Simulation summary

| compound | space group | functional | result |
|---|---|---|---|
| HfZrNiP | P2_1/m, monoclinic | r2SCAN | N_5d(E_F) of Hf in states/(eV·Hf atom) 0.57; N_4d(E_F) of Zr in states/(eV·Zr atom) 0.66; N_3d(E_F) of Ni in states/(eV·Ni atom) 0.33; N_3p(E_F) of P in states/(eV·P atom) 0.066 |
| Sr2Pd2Cu | Immm, orthorhombic | r2SCAN | N_4d(E_F) of Sr in states/(eV·Sr atom) 0.29; N_4d(E_F) of Pd in states/(eV·Pd atom) 0.11; N_3d(E_F) of Cu in states/(eV·Cu atom) 0.083 |
| Y4PdAl12 | Im-3m | r2SCAN | N_4d(E_F) of Y in states/(eV·Y atom) 0.39; N_4d(E_F) of Pd in states/(eV·Pd atom) 0.078; N_3p(E_F) of Al in states/(eV·Al atom) 0.15 |
| MgHf2ZrIr4 | R-3m | r2SCAN | N_5d(E_F) of Hf in states/(eV·Hf atom) 0.44; N_4d(E_F) of Zr in states/(eV·Zr atom) 0.46; N_5d(E_F) of Ir in states/(eV·Ir atom) 0.79 |
| Sc3WB7 | Cmcm, orthorhombic | r2SCAN | N_3d(E_F) of Sc in states/(eV·Sc atom) 0.19; N_5d(E_F) of W in states/(eV·W atom) 0.26; N_2p(E_F) of B in states/(eV·B atom) 0.047 |
| La3Ni2Au4 | C2/m, monoclinic | r2SCAN | N_5d(E_F) of La in states/(eV·La atom) 1.01; N_4f(E_F) of La in states/(eV·La atom) 0.10; N_3d(E_F) of Ni in states/(eV·Ni atom) 0.55; N_5d(E_F) of Au in states/(eV·Au atom) 0.069 |
| RhPdBi2 | P-3m1, trigonal | r2SCAN | N_4d(E_F) of Rh in states/(eV·Rh atom) 0.72; N_4d(E_F) of Pd in states/(eV·Pd atom) 0.33; N_6s(E_F) of Bi in states/(eV·Bi atom) 0.084; N_6p(E_F) of Bi in states/(eV·Bi atom) 0.47 |
| ZrRhPtZn | I-4m2, tetragonal | r2SCAN | N_4d(E_F) of Zr in states/(eV·Zr atom) 0.47; N_4d(E_F) of Rh in states/(eV·Rh atom) 0.21; N_5d(E_F) of Pt in states/(eV·Pt atom) 0.10; N_3d(E_F) of Zn in states/(eV·Zn atom) 0.007 |